r²SCAN+rVV10 run on BaLa2S4 in Pnma, orthorhombic finished: square root of the a-axis mean-square displacement of Ba at 298 K = 0.099 Å, rms displacement u_rms of Ba along [010] at T = 298 K = 0.093 Å, rms displacement of Ba along c at 298 K = 0.099 Å, square root of the a-axis mean-square displacement of La at 298 K = 0.093 Å, rms displacement u_rms of La along [010] at T = 298 K = 0.081 Å, rms displacement of La along c at 298 K = 0.095 Å
r²SCAN+rVV10 run on K2NaGaAs2 in Ibam finished: square root of the a-axis mean-square displacement of Ga at 298 K = 0.109 Å, rms displacement u_rms of Ga along [010] at T = 298 K = 0.112 Å, rms displacement of Ga along c at 298 K = 0.100 Å, square root of the a-axis mean-square displacement of As at 298 K = 0.112 Å, rms displacement u_rms of As along [010] at T = 298 K = 0.119 Å, rms displacement of As along c at 298 K = 0.103 Å